Calculated properties

rhombohedral CaVO2 in #166, element: O, u: V 3 by r2SCAN+U with 3 eV on V -> O vacancy formation energy E_vac at the surface 6.25 eV